Ta6Co6Si (R-3m) by PBEsol -> unit-cell volume (hexagonal axes, Z = 3) 517.5 Å³
Ta3Nb2CrN6 (P3) by PBEsol -> volume of the unit cell (Z = 1) 130.5 Å³